| compound | space group | functional | magnetic moment [μB/atom] |
|---|---|---|---|
| K5AuO2I2 | Pbam | DFT (r2SCAN) | 0.00 |
| K2NaOsO6 | Fmm2 | DFT (r2SCAN) | 0.00 |
| NaNb3O8 (sodium triniobate) | Pm-3m | DFT (r2SCAN) | 0.00 |
| Be(N3)Cl | Pnma | r²SCAN+rVV10 | 0.00 |
| NaCl-type yttrium monoantimonide | - | DFT (r2SCAN) | 0.00 |
| NaAu3Ga5 | C2 | DFT (r2SCAN) | 0.00 |
| Lu4B2O9 | P1 | DFT (PBE) | 0.00 |
| BaFe4S5 | Imma | r²SCAN+rVV10 | 0.00 |